First-principles data

MACE-MPA-0 (machine-learned potential) gives CuZn4 (space group I4/mmm) a cell volume (Z = 2) of 140.3 Å³ and a volume per atom of 14.03 Å³.